First-principles data

| Formula | Space group | Functional | Calculated band gap with spin-orbit coupling [eV] |
|---|---|---|---|
| Sn3ZnPt4Y2 | P-4m2 | r2SCAN meta-GGA | 0.00 |